Computed values

## SnPt6Ta in P4/mmm
HSE06 results
cell volume (8 atoms): 127.2 Å³

## rutile germanium dioxide
PBEsol+D3(BJ) results
cell volume (6 atoms): 56.30 Å³

## Ta2FeMg2O8 in C2/c
r2SCAN+U results
cell volume (Z = 4): 585.5 Å³
volume per atom: 11.26 Å³

## Al4NiAg3 in P4/mmm
r2SCAN+rVV10 results
cell volume: 119.9 Å³
number of atoms in the cell: 8

## Ta2BP in P63/mmc
AM05 results
cell volume: 109.4 Å³
number of formula units Z: 2

## Sr3GeO in Imma
MACE-MPA-0+D3(BJ) (machine-learned potential) results
cell volume (20 atoms): 498.3 Å³
volume per atom: 24.92 Å³

## Cr10WRe in C2/m
r2SCAN results
remark: doubtful
cell volume (Z = 2): 313.0 Å³

## Mg30CdZnO32 in P4/mmm
HSE06 results
cell volume: 603.5 Å³
number of formula units Z: 1

## Fe2MgF6 in C2/m
PBE results
cell volume: 210.6 Å³
number of formula units Z: 2
volume per atom: 11.70 Å³

## Zr5O3 in P21
r2SCAN results
cell volume (Z = 4): 495.0 Å³
volume per atom: 15.47 Å³

## Ni4CdSc in F-43m
MS-B86bl results
cell volume (24 atoms): 317.9 Å³

## Mo4NbTi3 in P4/mmm
PBEsol results
cell volume: 124.4 Å³
number of atoms in the cell: 8